Sr2Ag3In4Sn (P-4m2) / r2SCAN / ν: 0.36 / density ρ: 6.87 g cm⁻³ / hydrostatic bulk modulus: 50.6 GPa
SrRhPdSb2 (P4/nmm) / r2SCAN / ν: 0.39 / density ρ: 7.86 g cm⁻³ / hydrostatic bulk modulus: 90.5 GPa